DFT results

1. monoclinic Ba4Ce2In2O11 (space group Pm): r2SCANh cell volume (Z = 1) 321.9 Å³, volume per atom 16.94 Å³
2. tetragonal ZrMn4Si2 (space group P42/mnm): r2SCAN meta-GGA unit-cell volume 198.5 Å³, number of atoms in the cell 14
3. zinkosite (ZnSO4): MACE-MPA-0 (machine-learned potential) unit cell volume (Z = 4) 290.9 Å³
4. orthorhombic Sn4SF6 (space group Cmc21): r2SCAN+rVV10 cell volume (44 atoms) 896.3 Å³, volume per atom 20.37 Å³
5. hexagonal Y3Rh2ZnSn3 (space group P-62m): r2SCAN meta-GGA cell volume 193.6 Å³, number of atoms in the cell 9, volume per atom 21.51 Å³
6. rhombohedral Li2HfI6 (space group R-3): vdW-DF cell volume (hexagonal axes) 1021 Å³, number of formula units Z 3
7. ZrPtGe2 (space group P4/nmm): vdW-DF3-opt1 volume of the unit cell (8 atoms) 136.8 Å³
8. tetragonal Zr2PdAl2 (space group P4/mbm): r2SCAN meta-GGA volume of the unit cell (Z = 2) 184.5 Å³
9. orthorhombic MgZn7SeTe7 (space group Pmm2): r2SCAN+D3(BJ)-ATM unit cell volume 447.6 Å³, number of atoms in the cell 16, volume per atom 27.98 Å³
10. orthorhombic GaAlSb2 (space group Pmc21): DFT (PBEsol) unit cell volume 231.4 Å³, number of formula units Z 2
11. MgTe (space group P42/mnm): DFT (PBEsol) cell volume (8 atoms) 278.9 Å³, volume per atom 34.87 Å³
12. monoclinic MgSn2PbTe4 (space group P2/m): BEEF-vdW volume of the unit cell (8 atoms) 264.9 Å³
13. Lu2CI2 (space group R-3m): optB86b-vdW unit cell volume (hexagonal axes, Z = 3) 376.6 Å³
14. K2Ti2O5 (space group C2/m): r2SCAN meta-GGA cell volume V (18 atoms) 280.4 Å³, volume per atom 15.58 Å³
15. Cs3Pb2I5Cl2 (space group I4/mmm): r2SCAN+rVV10 unit cell volume (Z = 2) 1162 Å³, volume per atom 48.42 Å³
16. BaSrTi2O6 (space group Fm-3m): r2SCAN meta-GGA unit cell volume 493.9 Å³, number of atoms in the cell 40
17. tetragonal AuHg2GaTe4 (space group I-42m): r2SCAN meta-GGA unit cell volume 523.2 Å³, number of formula units Z 2
18. MgCoNi (space group P3m1): r2SCAN meta-GGA unit cell volume (12 atoms) 156.0 Å³
19. cubic CdHfF6 (space group Fm-3m): r2SCAN+U unit cell volume (Z = 4) 600.3 Å³
20. orthorhombic Ca3SnTe4 (space group Cmmm): r2SCAN+rVV10 unit-cell volume 517.4 Å³, number of atoms in the cell 16
21. orthorhombic In3AlAs4 (space group Pmm2): DFT-LDA conventional cell volume 211.2 Å³, number of atoms in the cell 8, volume per atom 26.41 Å³
22. Tb4Y6Te15 (space group C2/m): r2SCAN+D4 cell volume V 1750 Å³, number of formula units Z 2
23. orthorhombic LiZr3 (space group Pmmn): r2SCAN meta-GGA volume of the unit cell (8 atoms) 172.1 Å³, volume per atom 21.51 Å³
24. orthorhombic K2EuNb5O15 (space group Pbam): r2SCAN meta-GGA unit-cell volume 618.7 Å³, number of formula units Z 2, volume per atom 13.45 Å³